First-principles data

Formula  Space group  Method  Result
Ti4Mo3  Cm  PBEsol+DMFT  electronic specific heat coefficient 23.513 mJ/(mol K²)
Ba2MgGa4Ge3  P-4m2  r2SCAN  ΔE_hull 122 meV atom⁻¹; cohesive energy (E_coh) 3.27 eV per atom; Fermi-level density of states 0.35 per eV per atom; band-structure Sommerfeld coefficient γ_band 8.3 mJ/(mol K²); density 5.62 g/cm3
Ca2Ir3O8  No. 166  r2SCAN  ΔE_hull 56 meV atom⁻¹; cohesive energy (E_coh) 5.34 eV per atom; Fermi-level density of states 0.23 per eV per atom; band-structure Sommerfeld coefficient γ_band 7.0 mJ/(mol K²); density 7.69 g/cm3; ΔH_f (incl. SOC) -1.656 eV per atom
Y2Pt3Al4Ge  No. 115  r2SCAN  ΔE_hull 85 meV atom⁻¹; cohesive energy (E_coh) 5.39 eV per atom; Fermi-level density of states 0.50 per eV per atom; band-structure Sommerfeld coefficient γ_band 11.7 mJ/(mol K²); density 8.48 g/cm3; ΔH_f (incl. SOC) -1.029 eV per atom
Sn2GeSi  I-42d  r2SCAN  lattice vibrational entropy at 50 K 19.2 J/(mol K); lattice vibrational entropy at 100 K 50.0 J/(mol K); lattice vibrational entropy at 200 K 100.0 J/(mol K); lattice vibrational entropy at 298 K 135.6 J/(mol K); lattice vibrational entropy at 600 K 202.0 J/(mol K); lattice vibrational entropy at 1000 K 252.4 J/(mol K)
La5Co19  No. 166  r2SCAN  ΔE_hull 88 meV atom⁻¹; cohesive energy (E_coh) 4.50 eV per atom; Fermi-level density of states 1.00 per eV per atom; band-structure Sommerfeld coefficient γ_band 56.6 mJ/(mol K²); density 8.24 g/cm3
Ni2MnGa  No. 139  r2SCAN  constant-volume heat capacity at 50 K 18.0 J/(mol K); constant-volume heat capacity at 100 K 55.6 J/(mol K); constant-volume heat capacity at 200 K 84.8 J/(mol K); constant-volume heat capacity at 298 K 92.4 J/(mol K); constant-volume heat capacity at 600 K 98.0 J/(mol K); constant-volume heat capacity at 1000 K 99.2 J/(mol K)
ordered TiGe1.5Si0.5  No. 20  r2SCAN  mean atomic volume V_at (T = 300 K) 15.55 Å³/atom; ρ(300 K) 6.08 g/cm3; B_static 125 GPa; 0 K bulk modulus 122 GPa; 300 K bulk modulus 119 GPa; isobaric heat capacity at 300 K 70.5 J/(mol K)